Computed values

Within DFT (r2SCAN), ScZrNiCu (space group F-43m) is found to have a per-atom electron population of the occupied Sc(3d) states of 1.9, an occupied Sc 3d band centre relative to E$_F$ of -2.24 eV, a per-atom electron population of the occupied Zr(4d) states of 3.3, an occupied Zr 4d band centre relative to E$_F$ of -2.27 eV, a per-atom electron population of the occupied Ni(3d) states of 8.8 and an occupied Ni 3d band centre relative to E$_F$ of -2.19 eV. Within PBEsol+SOC, the (1 0 0) surface plane of BaAgSn (space group P4/nmm) (thickness t = 12.2 Å) is found to have a workfunction of 3.05 eV. Within DFT (r2SCAN), RhPt3Bi4 (space group P2/m) is found to have a resistivity–mean free path product along the worst axis of 14.0 ×10⁻¹⁶ Ω m². BaMgPt (space group P4/nmm) was studied in DFT (r2SCAN), where its DOS(E$_F$) equals 0.28 per eV per atom. Within r2SCAN and HSE06, Y$_3$BeCrS$_7$ (space group P6$_3$) is found to have an elastic modulus c$_{11}$ of 106 GPa, an elastic modulus c$_{12}$ of 25.2 GPa, an elastic modulus c$_{13}$ of 38.1 GPa, an elastic modulus c$_{33}$ of 124 GPa and an elastic modulus c$_{44}$ of 45.3 GPa. Antimony substituting for selenium in BiSiSe$_3$ (space group R$\bar{3}$) (in the growth environment that most promotes this defect) was studied in r2SCAN+rVV10 with HSE06 band edges (remark: further charges may be stable), where its formation energy for E$_F$ in the middle of the band gap equals 0.36 eV. Cl on O's site in C6H7BrO3 (space group P212121) (site 4a at 0.18 0.53 0.74, in equilibrium with the phases into which the crystal would decompose) was studied in r2SCAN+rVV10 with HSE06 band edges, where its formation energy at the VBM for charge state -1 equals 2.87 eV. The (1 0 3) surface plane of Zr$_3$AuIn$_2$ (space group P4/mmm) (Zr$_3$AuIn$_2$-terminated, with Zr$_3$AuIn$_2$ beneath) was studied in DFT (r2SCAN), where its surface energy σ equals 1.42 J m-2. Within PBEsol+DMFT at 600 K with a fixed double counting, paramagnetic, LuYRh$_8$B$_8$ (space group P$\bar{4}$m2) is found to have a charge gap of the paramagnetic DMFT solution of 0.0 eV, a m*/m$_{band}$ (DMFT) of 1.07, a DMFT electronic specific heat coefficient per formula unit of 21.9 mJ/(mol K²), a largest unscreened (instantaneous) local moment along one axis within DMFT of 1.27 Bohr magnetons and a largest long-lived local moment of the paramagnet along a single axis from dynamical mean-field theory of 0.04 Bohr magnetons. Within DFT (r2SCAN), Ca$_3$In$_{12}$Sn (space group P4/mmm) is found to have a Drude plasma frequency of 5.31 eV, a root-mean-square Fermi velocity of 8.25 ×10⁵ m/s, a product of resistivity and mean free path of 15.3 ×10⁻¹⁶ Ω m², a lowest free-carrier plasma energy of 4.12 eV, a highest plasma frequency ω$_p$ in any direction of 5.81 eV and a resistivity–mean free path product along the best axis of 13.1 ×10⁻¹⁶ Ω m². Within DFT (r2SCAN), the (2 1 1) surface plane of CeMg (space group P4/mmm) (CeMg-terminated, with CeMg beneath) is found to have a μ$_{loc}$ (topmost Ce atoms) of 1.34 Bohr magnetons. TaMoCoPt (space group P$\bar{1}$) was studied in DFT (r2SCAN), where its cell volume per atom equals 14.5 Å³ per atom. Within r2SCAN with HSE06 band edges, N on C's site in Al2CS (space group P-4m2) (in the growth that favours it most) is found to have a formation energy at the VBM for charge state +1 of -1.08 eV and a formation energy at the VBM for charge state 0 of 0.07 eV. NaLi2I2Br (space group Cmc21) was studied in r2SCAN+rVV10 shifted to the HSE06 gap, where its photon energy at which the direct absorption coefficient reaches 1 μm⁻¹ equals 5.22 eV, its calculated optical absorption onset relative to E$_g$ equals 0.06 eV, its photon energy at which the direct absorption coefficient reaches 10 μm⁻¹ equals 6.02 eV, its optical absorption coefficient for vertical transitions at a wavelength of 589 nm equals 0.00 per μm and its ideal solar cell efficiency η (thickness L = 0.5 μm, direct absorption) equals 0.0 %. Cr$_3$AlN$_2$ (space group P6$_3$/mmc) was studied in DFT (LDA), where its magnetic moment equals 0.72 μ_B/atom. Ni$_2$PtCu$_2$Ga$_2$ (space group C2/m) was studied in DFT (r2SCAN), where its B$_0$ equals 178 GPa. A neutral silver vacancy (site 1 of 4) in Ag$_2$Al (space group Cm) (supercell size: 36 atoms, chemical potential limit: Al-rich) was studied in hybrid DFT (HSE06) (remark: doubtful: it includes the strain energy of another functional's geometry), where its defect formation enthalpy ΔH$_f$ equals 0.73 eV. CsBiGeO$_4$ (space group P2$_1$/m) was studied in r2SCAN shifted to the HSE06 gap+SOC, where its photon energy at which the direct absorption coefficient reaches 1 μm⁻¹ equals 4.34 eV, its calculated optical absorption onset relative to E$_g$ equals 0.04 eV, its photon energy at which the direct absorption coefficient reaches 10 μm⁻¹ equals 4.59 eV, its optical absorption coefficient for vertical transitions at a wavelength of 589 nm equals 0.00 per μm and its ideal solar cell efficiency η (thickness L = 0.5 μm, direct absorption) equals 0.0 %. Helium interstitial migration in diamond-cubic silicon (space group Fd$\bar{3}$m) (neutral) was studied in hybrid DFT (HSE06), where its migration barrier for 3D diffusion equals 0.73 eV. Within DFT (r2SCAN), CoSn$_4$ (space group P3$_1$21) is found to have a D(E$_F$) with spin-orbit interaction of 0.35 per eV per atom. Within HSEsol, K$_2$Ba$_2$(O$_2$)$_3$ (space group C2/m) is found to have a calculated E$_g$^dir of 4.24 eV, a calculated energy gap including spin-orbit interaction of 4.18 eV, a density of 4.44 g/cm^3 and an energy above the convex hull of competing phases of 21 meV per atom. MgTiIrCu (space group F$\bar{4}$3m) was studied in DFT (r2SCAN), where its calculated band gap equals 0.00 eV. Within r2SCAN+rVV10, the (20-1) surface of V2Te3 (space group C2/m) (ending in Te over Te and Te) is found to have a μ$_{loc}$ (topmost V atoms) of 1.66 Bohr magnetons. Mg on Al's site in YAl3N4 (space group Cm) (site 2a at 0.75 0 0.41) was studied in hybrid DFT (HSE06) (remark: further charges may be stable), where its ε(-1/+1) − E$_v$ equals 0.84 eV and its E$_c$ − ε(-1/+1) equals 2.90 eV. Co$_4$PtNi (space group P6/mmm) (under 12 GPa) was studied in PET-OMat-S (machine-learned potential), where its cell volume per atom equals 11.2 Å³ per atom. matlockite-type calcium fluorochloride was studied in DFT (r2SCAN), where its effective mass of conduction electrons within the a–b plane equals 0.56 mₑ and its effective mass of electrons along the crystallographic c axis equals 1.1 mₑ. SnTaNbO$_6$ (space group Cm) was studied in Hartree-Fock (remark: doubtful: it relaxed to a cell whose proportions differ from the given one's by over 8%), where its frequency of the lowest Γ-point optical mode (negative values denote imaginary frequencies) equals -78.55 cm-1. Within DFT (r2SCAN), ScZnAl (space group P6$_3$/mmc) is found to have a σ$_{abs}$/V for a small spherical nanoparticle in water at λ = 400–700 nm of 18 μm²/μm³ and a σ$_{abs}$/V for a small spherical nanoparticle in water at λ = 700–1350 nm of 6.4 μm²/μm³. Within r2SCAN+U+rVV10, CoCrI$_6$ (space group C2/c) is found to have a per-atom electron population of the occupied Co(3d) states of 7.4, an occupied Co 3d band centre relative to E$_F$ of -3.95 eV, a per-atom electron population of the occupied Cr(3d) states of 4.7, an occupied Cr 3d band centre relative to E$_F$ of -2.44 eV, a per-atom electron population of the occupied I(5p) states of 5.3 and an occupied I 5p band centre relative to E$_F$ of -2.00 eV. a cubic Ca(100)/antifluorite K$_2$Te(110) junction, fit 3 was studied in r2SCAN+rVV10 (remark: this method failed a lab check: work of separation), where its ideal work of separation equals 0.458 J m-2. zirconium diselenide (ZrSe$_2$) (space group R3m) (keeping the MoSe$_2$ lattice) was studied in r2SCAN+D3(BJ), where its electronic DOS in a window of about ±0.2 eV centered on the Fermi energy equals 0.276 states/eV per atom and its average Fermi velocity equals 2.667 10⁵ m/s. Within DFT (r2SCAN), In$_3$Ga$_4$ (space group I4/mmm) is found to have a hyperbolic bandwidth of 0.00 eV and an interband ε$_2$ averaged over 800–2500 nm of 68.